Calculated properties

crystal	space group	system	functional	remark	result	experimental value
PtPo	R$\bar{3}$m	-	r2SCAN+rVV10	-	average volume per atom 24.8 Å3/atom	-
Ti$_{4}$CaSr$_{3}$O$_{12}$	Im$\bar{3}$m	-	DFT-HSE06	-	magnetic moment per atom 0.00 μB per atom	-
Sr$_{3}$SiO	Pnma	-	DFT-r2SCAN	-	d$_{max}$ from Si to its first coordination shell 3.545 Å	-
wurtzite gallium arsenide	P6$_{3}$mc	vanadium at the gallium position	DFT-HSE06	-	charge-state transition level (0/-1) referenced to the VBM 1.11 eV; charge-state transition level (0/-1) under the CBM 0.24 eV	GaAs (F-43m): defect level above the valence band = 1.27 eV (for V, acceptor), defect level below the conduction band = 0.14 eV (for V, acceptor, substitutional, DLTS)
Pt$_{14}$NbTi	P4/mmm	-	DFT-r2SCAN	-	R at λ = 450 nm 66 %; R at λ = 550 nm 68 %; R at λ = 633 nm 71 %; R at λ = 650 nm 71 %	-
Zn$_{3}$Pd$_{5}$	Cmmm	-	DFT-r2SCAN	-	mean net atomic charge of Pd from Bader analysis -0.31 e; mean net atomic charge of Zn from Bader analysis 0.52 e	-
GaDy$_{4}$SbS$_{9}$	Aea2	-	DFT-r2SCAN	-	electron DOS mass m$_{de}$ 3.3 m0; conduction band effective density of states N$_{c}$ at 300 K 1.5e+20 cm⁻³; energy of the next conduction band above the lowest one 0.00 eV; hole eff. mass 2.5 m0; valence-band density-of-states effective mass 4.8 m0; effective density of states at the valence band edge at 300 K 2.7e+20 cm⁻³	-
Y(OH)2I	P21/m	-	r2SCAN+rVV10	-	average volume per atom 14.2 Å3/atom	-
Zr$_{5}$Te$_{8}$(11$\bar{1}$) surface	C2/m	terminated by 2 Te over Zr$_{2}$Te$_{2}$	r2SCAN+rVV10	-	workfunction 4.36 eV	-
Au$_{4}$V	I4/m	-	DFT-r2SCAN	-	elastic modulus c$_{11}$ 186 GPa; elastic modulus c$_{12}$ 116 GPa; elastic modulus c$_{13}$ 133 GPa; elastic modulus c$_{33}$ 176 GPa; elastic modulus c$_{44}$ 59.6 GPa; elastic modulus c$_{66}$ 38.0 GPa	-
YTe$_{2}$	Immm	-	r2SCAN+rVV10	-	CIE 1976 lightness 61; CIELAB a* 14; b* value 4; C* 15	-
TaVSiC$_{3}$	P3m1	[1$\bar{1}$00] axis strained uniaxially by -0.5%	DFT-HSE06	-	electronic density of states near the Fermi level (within about 0.2 eV) 0.318 states/eV per atom	-
monolayer MgAl$_{2}$S$_{4}$ stacked on monolayer Mo$_{0.5}$W$_{0.5}$S$_{2}$	-	-	r2SCAN+rVV10	-	binding energy E$_{b}$ 14.87 meV/Å²; d$_{int}$ 3.383 Å; interfacial dipole shift -0.107 eV	-
CoMnLa$_{2}$Si$_{6}$	Amm2	-2.25% (001) biaxial strain, out-of-plane dimension fixed	DFT-HSE06	-	electronic density of states near the Fermi level (within about 0.2 eV) 0.265 states/eV per atom; strain energy 15.61 meV per atom; average in-plane stress (tensile positive) -6.898 GPa	-
Ag2BeGeO4	I-4	T = 300 K	DFT-r2SCAN	-	lattice thermal conductivity 1.7 W m-1 K-1; lattice thermal conductivity without isotope scattering 1.7 W m-1 K-1; lattice thermal conductivity of a polycrystal with 100 nm grains 1.5 W m-1 K-1; lattice contribution to the thermal diffusivity 0.66 mm²/s; constant-volume heat capacity 2.64 MJ/(m³ K); heat-capacity-weighted anharmonic phonon linewidth as a percentage of frequency 4.2	-
ScHoS$_{3}$	Pnma	T = 300 K	DFT-r2SCAN	-	frequency at which the normalised accumulated lattice thermal conductivity reaches 50% 50 cm^-1; frequency at which the normalised accumulated lattice thermal conductivity reaches 90% 236 cm^-1	-
RbLiCoO3	Cmcm	-	r2SCAN+U	-	magnetic moment per atom 0.00 μB per atom	-
ScCoSr$_{3}$O$_{6}$	R$\bar{3}$c	-	r2SCAN+U	-	rms thermal displacement of Sr atoms parallel to c at 298 K 0.070 Å; rms displacement of Sr perpendicular to c at 298 K 0.070 Å; rms thermal displacement of Co atoms parallel to c at 298 K 0.052 Å; rms displacement of Co perpendicular to c at 298 K 0.056 Å; rms thermal displacement of Sc atoms parallel to c at 298 K 0.058 Å; rms displacement of Sc perpendicular to c at 298 K 0.061 Å	-
PdHgF$_{4}$	P2$_{1}$/c	-	DFT-r2SCAN	-	average volume per atom 13.9 Å3/atom	-
ZnTi$_{4}$C$_{2}$S	P$\bar{6}$m2	-	DFT-r2SCAN	-	plasma energy 3.32 eV; root-mean-square Fermi velocity 4.02 ×10⁵ m/s; ρ$_{0λ}$ product 18.9 ×10⁻¹⁶ Ω m²; lowest plasma frequency ω$_{p}$ 1.53 eV; ħω_p (max) 3.92 eV; electrical resistivity times electron mean free path (ρ·λ) for transport along the best axis 13.9 ×10⁻¹⁶ Ω m²	-
CrMnSbF$_{6}$	C2/c	-	DFT-HSE06	-	ε$_{inf}$ 2.61; n 1.62; refractive index anisotropy (Δn) 0.087; normal-incidence reflectance below the band gap 0.055; high-frequency polarizability α$_{∞}$ 12.2 Å³ per formula unit	-
Zr$_{6}$As$_{2}$S	C2/m	-	DFT-r2SCAN	metallic, and in good metals electrons carry most of the heat	B/G 2.24; speed of sound (longitudinal) 5.52 km/s; sound velocity v$_{T}$ (shear mode) 2.92 km/s; Debye velocity 3.26 km/s; characteristic Debye temperature Θ 358 K; minimum lattice thermal conductivity κ$_{min}$ 0.86 W m-1 K-1	-
Hf3Zn	Pm-3m	-	DFT-r2SCAN	-	shear modulus G 56.5 GPa; elastic modulus 144 GPa; Poisson's coefficient ν 0.28; crystallographic density D$_{x}$ 12.6 g cm⁻³; bulk modulus (K) 108 GPa; Ranganathan–Ostoja-Starzewski anisotropy index 0.12	-
BeAlSiO4(OH)	P21/c	-	optB86b-vdW	-	single-crystal elastic constant C33 305 GPa; single-crystal elastic constant C44 102 GPa; single-crystal elastic constant C66 76.6 GPa	-
molybdenum ditelluride	P$\bar{6}$m2	$\mathrm{V_{Te}}$ defect, 2g site at (0, 0, 0.4)	r2SCAN+rVV10 with HSE06 band edges	-	number of unpaired electrons per defect of charge 0 0.00; number of unpaired electrons per defect of charge -1 1; number of unpaired electrons per defect of charge -2 0.00	-
Ru$_{3}$Ta	Pm$\bar{3}$m	-	DFT-r2SCAN	-	crystallographic density D$_{x}$ 13.86 g cm⁻³; formation energy with respect to competing phases 66 meV per atom; E$_{coh}$ 6.89 eV per atom; D(E$_{F}$) 1.02 per eV per atom	-
Pt$_{2}$MnO$_{6}$	P$\bar{3}$1m	-	DFT-r2SCAN	-	maximum local spin magnetic moment μ$_{spin}$ within a sphere 2.48 μB	-
GaCd$_{2}$Pd	Fmmm	-	DFT-HSE06	-	electronic density of states near the Fermi level (within about 0.4 eV) 0.263 states/eV per atom; highest zone-center phonon frequency of the computed cell 186.7 cm^-1	-
MoO$_{3}$(100) grown on Bi$_{2}$SiO$_{5}$(100)	-	-	r2SCAN+rVV10 with HSE06 band edges	-	barrier height for holes going from MoO$_{3}$ to Bi$_{2}$SiO$_{5}$ -1.75 eV	-
Nb$_{5}$S$_{2}$	C2/c	-	DFT-r2SCAN	-	Fermi-level DOS projected onto Nb 4d orbitals (per eV per Nb atom) 0.85; Fermi-level DOS projected onto S 3p orbitals (per eV per S atom) 0.072	-
Bi$_{3}$Ba	C2/m	-	r2SCAN+rVV10	-	electric field gradient V$_{zz}$ at Ba 2.16 ×10²¹ V/m²; EFG asymmetry (Ba) 0.88; magnitude of C$_{Q}$(Ba) 12.3 MHz; Ba NQR frequency ν$_{NQR}$ (highest line) 6.91 MHz	-
Ru5Ni	P-6m2	+2.4% uniaxial strain along [1-100]	DFT-PBEsol	-	lowest optical phonon frequency at Γ (imaginary shown as negative) 82.85 cm^-1	-